DFT results

According to SevenNet-l3i5 (machine-learned potential), cubic ZrO2 (Fm-3m) has an energy relative to the P21/c structure of 69.89 meV/atom.